According to MACE-MPA-0 (machine-learned potential), K2Rb2TeSe (Imma, orthorhombic) has a volume of the conventional unit cell (24 atoms) of 1096 Å³.